First-principles data

Crystal  Symmetry  Method  Result
CuGaW2O8  C2/c  PET-MAD-S 1.6 (machine-learned potential)  volume of the conventional unit cell (Z = 4) 515.5 Å³
ZrRhGe  Pnma  PBEsol  unit cell volume (Z = 4) 196.9 Å³
LuScTi2O7  C2/c  r2SCAN  conventional cell volume 604.2 Å³; number of formula units Z 4
YTiS3  Cmcm  r2SCAN  volume of the unit cell 387.4 Å³; number of formula units Z 4
Zr2As2O9  Cmcm  r2SCAN  cell volume 740.0 Å³; number of formula units Z 4
Ca3Ni4Al7  C2/m  r2SCAN  unit cell volume (Z = 2) 478.8 Å³
Bi3Ni4S3  P2_1/m  r²SCAN+rVV10  cell volume V (20 atoms) 368.6 Å³
Mg6GeO8  Fm-3m  PBEsol  unit cell volume 594.4 Å³; number of formula units Z 4